InSb4Al2N7 (R3m, rhombohedral) | r2SCAN | density of states within about 0.4 eV of the Fermi level 0.253 states/eV per atom
SrMg6In2 (P4/mmm, tetragonal) | BLYP | density of states within about 0.4 eV of the Fermi level 0.451 states/eV per atom | highest zone-centre vibration of the computed cell 217.4 cm⁻¹
Al4BiAs2 (P1, triclinic) | BEEF-vdW | density of states within about 0.4 eV of the Fermi level 0.237 states/eV per atom
FeRh2Pb (I4/mmm) | GAM | density of states within about 0.4 eV of the Fermi level 0.844 states/eV per atom | spin polarisation near the Fermi level -63.88 % | largest spin moment on one atom 3.284 μB
Au4InSb (P2/c, monoclinic), neutral indium-on-antimony antisite defect, cell size N_atoms = 24 | r2SCAN | density of states within about 0.4 eV of the Fermi level 0.342 states/eV per atom
Hf2Ti2N3 (P-1, triclinic) | PBEsol | density of states within about 0.4 eV of the Fermi level 0.430 states/eV per atom
Zr2Ta4Mo2Si3Ge (C2, monoclinic) | r2SCAN | density of states within about 0.4 eV of the Fermi level 0.637 states/eV per atom
Nb2SSeTe2 (P3m1, trigonal), +0.5% biaxial strain parallel to (0001) | r2SCAN | density of states within about 0.4 eV of the Fermi level 0.728 states/eV per atom
SrRh6GeAs3 (P-6m2, hexagonal), neutral germanium-on-arsenic antisite defect, cell size N_atoms = 33 | PBEsol | density of states within about 0.4 eV of the Fermi level 0.448 states/eV per atom
Ti2GaN (P63/mmc, hexagonal), mercury at the gallium position, substitution level 1/8 | PBEsol | density of states within about 0.4 eV of the Fermi level 0.434 states/eV per atom
ZrSi2 (C2/c), Bi substituting for Si (next to 4 Si and 4 Zr), 1 in 20 | r2SCAN | density of states within about 0.4 eV of the Fermi level 0.309 states/eV per atom
MgRh3In2 (P-3m1, trigonal) | HSE06 | density of states within about 0.4 eV of the Fermi level 0.234 states/eV per atom
CsCl-type cobalt monosilicide (Pm-3m, cubic), vanadium at the cobalt position, substitution level 1/16 | PBEsol | density of states within about 0.4 eV of the Fermi level 0.639 states/eV per atom | spin polarisation near the Fermi level -24.12 % | net spin moment of the cell 6.778 μB | largest spin moment on one atom 0.786 μB
Li2RuIrNi2Ga2 (P-4m2), 2 + 2 superlattice | LDA | density of states within about 0.4 eV of the Fermi level 0.653 states/eV per atom
Ta2V2Cr7WMo4 (I-42m, tetragonal) | r2SCAN | density of states within about 0.4 eV of the Fermi level 0.593 states/eV per atom
A15 Nb3In | vdW-DF3-opt2 | density of states within about 0.4 eV of the Fermi level 1.338 states/eV per atom